Computed values

Crystal; Space group; System; Theory; Remark; Result
MgSb; Pnma; -; HSE; -; theoretical band gap including spin-orbit coupling 0.00 eV
tetragonal perovskite KNbO₃; -; -1% isotropic strain within the (110) plane; GLLB-SC; -; theoretical E_gap 3.77 eV
MgHN; Ama2; (110) surface, 7.0 Å film; WC; -; theoretical lowest direct band-gap energy E_dir 2.187 eV
In₂₇BiAs₂₆; F-43m; -; HSEsol; -; theoretical E_gap 0.30 eV
La₂CoCu₃; Pmm2; -; r²SCAN; -; average cobalt spin moment with its induced spin polarisation included 0.94 Bohr magnetons
Ba₃GeO(010) [Pnma] covered by TaN(10-11) [P-62m]; -; -; r2SCAN+rVV10; -; "shortest interatomic distance across the interface 1.87 Å; interfacial dipole 2.04 eV"
HfZrTi2Se8; -; sheet, +1% uniaxial strain in its plane, at right angles to a shortest lattice vector; r²SCAN; -; "E(ε) − E(0) 0.767 meV atom⁻¹; 2D uniaxial stress σ (positive in tension) 0.705 N/m"
TiCrRhGa; F-43m; -; r²SCAN; -; formation energy -0.52 eV per atom
CsTlO; C2/m; -; r2SCAN+rVV10; -; "energy above the ground-state hull 0.0 meV atom⁻¹; E_coh 3.13 eV per atom; ρ_calc 7.13 g/cm3; ΔEf with SOC -1.110 eV per atom"
orthorhombic ZnTa₂O₆ (131) surface; -; terminated by 2 O, with O beneath; r²SCAN; -; surface energy per unit area 1.16 J m-2
Ag₂CrGe₈Te₁₁; P1; -; r²SCAN; -; "ρ_calc 6.44 g/cm3; energy relative to the most stable decomposition products 69 meV atom⁻¹; E_coh 3.02 eV per atom; total density of states (TDOS) at EF 0.28 per eV per atom"
Sc₅Cu₂Bi; I4/mcm; -; r²SCAN; -; "Sc-3d N(EF) per eV per Sc atom 1.24; Cu-3d N(EF) per eV per Cu atom 0.10; Bi-6s N(EF) per eV per Bi atom 0.007; Bi-6p N(EF) per eV per Bi atom 0.16"
Hf₂CrCo₃; R-3m; -; r2SCAN with spin–orbit coupling; -; "magnetic anisotropy constant K 3.30 MJ/m³; magnetic anisotropy ΔE 0.44 meV per magnetic atom; magnetocrystalline anisotropy field μ₀H_A 11 T; κ (magnetic hardness) 2.80; theoretical maximum energy product 105 kJ/m³; total spin magnetisation (μ₀M_spin) 0.73 T"
BaCu₃O₄; Cmmm; [001] axis strained uniaxially by +1.5%; r²SCAN; -; lowest zone-centre optic mode frequency (negative when imaginary) 107.1 1/cm
Rh(110) [Fm-3m] covered by La₂Hf₂O₇(110) [Fd-3m]; -; -; r2SCAN+rVV10; "an idealized interface; this method failed its lab check"; "relaxed-ion inverse interface capacitance 2.9 m²/F; interface contribution to EOT (relaxed ions) 1.0 Å"
KAlTe₂; I4/mcm; -; HSE; -; theoretical E_gap 2.51 eV